{"formula": "Bi2Se3O10", "sg": "C2/c", "case": "n-type carriers", "xc": "r2SCAN + SOC", "S at carrier concentration 1e+18 cm⁻³ and T = 300 K [μV K⁻¹]": -648, "S at carrier concentration 1e+19 cm⁻³ and T = 300 K [μV K⁻¹]": -450, "S at carrier concentration 1e+20 cm⁻³ and T = 300 K [μV K⁻¹]": -255, "S at carrier concentration 1e+21 cm⁻³ and T = 300 K [μV K⁻¹]": -75}
{"formula": "W2ScCuO8", "sg": "P-1", "case": "p-type conduction", "xc": "HSE06 + SOC", "S at carrier concentration 1e+18 cm⁻³ and T = 300 K [μV K⁻¹]": 628, "S at carrier concentration 1e+19 cm⁻³ and T = 300 K [μV K⁻¹]": 430, "S at carrier concentration 1e+20 cm⁻³ and T = 300 K [μV K⁻¹]": 240, "S at carrier concentration 1e+21 cm⁻³ and T = 300 K [μV K⁻¹]": 97}
{"formula": "Cu2CdSnTe3Se", "sg": "Cm", "case": "electrons", "xc": "HSE06 + SOC", "S at carrier concentration 1e+18 cm⁻³ and T = 300 K [μV K⁻¹]": -321, "S at carrier concentration 1e+19 cm⁻³ and T = 300 K [μV K⁻¹]": -142, "S at carrier concentration 1e+20 cm⁻³ and T = 300 K [μV K⁻¹]": -46}
{"formula": "clinopyroxene MgCaGe2O6", "case": "n-type carriers", "xc": "HSE06 + SOC", "S at carrier concentration 1e+18 cm⁻³ and T = 300 K [μV K⁻¹]": -375, "S at carrier concentration 1e+19 cm⁻³ and T = 300 K [μV K⁻¹]": -187, "S at carrier concentration 1e+20 cm⁻³ and T = 300 K [μV K⁻¹]": -56}
{"formula": "HfGe2O6", "sg": "C2/c", "case": "p-type conduction", "xc": "HSE06 + SOC", "S at carrier concentration 1e+18 cm⁻³ and T = 300 K [μV K⁻¹]": 703, "S at carrier concentration 1e+19 cm⁻³ and T = 300 K [μV K⁻¹]": 505, "S at carrier concentration 1e+20 cm⁻³ and T = 300 K [μV K⁻¹]": 308, "S at carrier concentration 1e+21 cm⁻³ and T = 300 K [μV K⁻¹]": 122}
{"formula": "Au2SrP4", "sg": "Fddd", "case": "n-type carriers", "xc": "HSE06 + SOC", "S at carrier concentration 1e+18 cm⁻³ and T = 300 K [μV K⁻¹]": -452, "S at carrier concentration 1e+19 cm⁻³ and T = 300 K [μV K⁻¹]": -262, "S at carrier concentration 1e+20 cm⁻³ and T = 300 K [μV K⁻¹]": -127, "S at carrier concentration 1e+21 cm⁻³ and T = 300 K [μV K⁻¹]": -41}
{"formula": "Rb2P2S6", "sg": "Immm", "case": "holes", "xc": "HSE06 + SOC", "S at carrier concentration 1e+18 cm⁻³ and T = 300 K [μV K⁻¹]": 627, "S at carrier concentration 1e+19 cm⁻³ and T = 300 K [μV K⁻¹]": 429, "S at carrier concentration 1e+20 cm⁻³ and T = 300 K [μV K⁻¹]": 232, "S at carrier concentration 1e+21 cm⁻³ and T = 300 K [μV K⁻¹]": 55}
{"formula": "Mg2PdO4", "sg": "Imma", "case": "holes", "xc": "r2SCAN + SOC", "remark": "The undoped crystal's own electrons and holes change the coefficient by 10 μV/K or more up to 10¹⁹ per cm³ at 900 K, and the second set's often at heavier doping and lower temperature too. Those values hang on the gap, and on giving electrons and holes the same relaxation time. r2SCAN usually makes a gap too narrow. HSE06 gives these bands a gap of 2.47 eV", "S at carrier concentration 1e+18 cm⁻³ and T = 300 K [μV K⁻¹]": 614, "S at carrier concentration 1e+19 cm⁻³ and T = 300 K [μV K⁻¹]": 417, "S at carrier concentration 1e+20 cm⁻³ and T = 300 K [μV K⁻¹]": 227, "S at carrier concentration 1e+21 cm⁻³ and T = 300 K [μV K⁻¹]": 91}
{"formula": "Na2GeTeO6", "sg": "P-31c", "case": "p-type conduction", "xc": "HSE06 + SOC", "remark": "The holes are so heavy that they may hop rather than move in bands, which the calculation assumes", "S at carrier concentration 1e+18 cm⁻³ and T = 300 K [μV K⁻¹]": 897, "S at carrier concentration 1e+19 cm⁻³ and T = 300 K [μV K⁻¹]": 699, "S at carrier concentration 1e+20 cm⁻³ and T = 300 K [μV K⁻¹]": 501, "S at carrier concentration 1e+21 cm⁻³ and T = 300 K [μV K⁻¹]": 302}
{"formula": "6H-ZnBa3Sb2O9", "case": "p-type conduction", "xc": "r2SCAN + SOC", "S at carrier concentration 1e+18 cm⁻³ and T = 300 K [μV K⁻¹]": 711, "S at carrier concentration 1e+19 cm⁻³ and T = 300 K [μV K⁻¹]": 513, "S at carrier concentration 1e+20 cm⁻³ and T = 300 K [μV K⁻¹]": 322, "S at carrier concentration 1e+21 cm⁻³ and T = 300 K [μV K⁻¹]": 145}
{"formula": "antiperovskite AuK3O", "case": "p-type conduction", "xc": "r2SCAN + SOC", "remark": "The undoped crystal's own electrons and holes change the coefficient by 10 μV/K or more up to 10¹⁹ per cm³ at 600 K and up to 10²⁰ at 900 K, and the second set's often at heavier doping and lower temperature too. Those values, of which some even have their sign reversed, hang on the gap, and on giving electrons and holes the same relaxation time. r2SCAN usually makes a gap too narrow. HSE06 gives these bands a gap of 1.39 eV", "S at carrier concentration 1e+18 cm⁻³ and T = 300 K [μV K⁻¹]": 795, "S at carrier concentration 1e+19 cm⁻³ and T = 300 K [μV K⁻¹]": 597, "S at carrier concentration 1e+20 cm⁻³ and T = 300 K [μV K⁻¹]": 400, "S at carrier concentration 1e+21 cm⁻³ and T = 300 K [μV K⁻¹]": 210}
{"formula": "BaSr5O6", "sg": "C2/m", "case": "electrons", "xc": "r2SCAN + SOC", "S at carrier concentration 1e+18 cm⁻³ and T = 300 K [μV K⁻¹]": -517, "S at carrier concentration 1e+19 cm⁻³ and T = 300 K [μV K⁻¹]": -321, "S at carrier concentration 1e+20 cm⁻³ and T = 300 K [μV K⁻¹]": -142, "S at carrier concentration 1e+21 cm⁻³ and T = 300 K [μV K⁻¹]": -37}
{"formula": "Zr3Sc4O12", "sg": "P1", "case": "n-type carriers", "xc": "r2SCAN + SOC", "S at carrier concentration 1e+18 cm⁻³ and T = 300 K [μV K⁻¹]": -657, "S at carrier concentration 1e+19 cm⁻³ and T = 300 K [μV K⁻¹]": -459, "S at carrier concentration 1e+20 cm⁻³ and T = 300 K [μV K⁻¹]": -262, "S at carrier concentration 1e+21 cm⁻³ and T = 300 K [μV K⁻¹]": -89}
{"formula": "Ta2Lu2O7", "sg": "Fd-3m", "case": "p-type conduction", "xc": "r2SCAN + SOC", "remark": "The undoped crystal's own electrons and holes change the coefficient by 10 μV/K or more up to 10²⁰ per cm³ at 300 K, up to 10²¹ at 600 K and up to 10²¹ at 900 K, and the second set's often at heavier doping and lower temperature too. Those values hang on the overlap, and on giving electrons and holes the same relaxation time. r2SCAN can close a real gap. HSE06 gives these bands no gap", "S at carrier concentration 1e+18 cm⁻³ and T = 300 K [μV K⁻¹]": 23, "S at carrier concentration 1e+19 cm⁻³ and T = 300 K [μV K⁻¹]": 23, "S at carrier concentration 1e+20 cm⁻³ and T = 300 K [μV K⁻¹]": 22, "S at carrier concentration 1e+21 cm⁻³ and T = 300 K [μV K⁻¹]": 19}
{"formula": "orthorhombic SiAs2", "sg": "Pbam", "case": "p-type conduction", "xc": "HSE06 + SOC", "S at carrier concentration 1e+18 cm⁻³ and T = 300 K [μV K⁻¹]": 430, "S at carrier concentration 1e+19 cm⁻³ and T = 300 K [μV K⁻¹]": 239, "S at carrier concentration 1e+20 cm⁻³ and T = 300 K [μV K⁻¹]": 96, "S at carrier concentration 1e+21 cm⁻³ and T = 300 K [μV K⁻¹]": 27}
{"formula": "ThNCl", "sg": "P4/nmm", "case": "p-type conduction", "xc": "r2SCAN + SOC", "S at carrier concentration 1e+18 cm⁻³ and T = 300 K [μV K⁻¹]": 706, "S at carrier concentration 1e+19 cm⁻³ and T = 300 K [μV K⁻¹]": 508, "S at carrier concentration 1e+20 cm⁻³ and T = 300 K [μV K⁻¹]": 310, "S at carrier concentration 1e+21 cm⁻³ and T = 300 K [μV K⁻¹]": 119}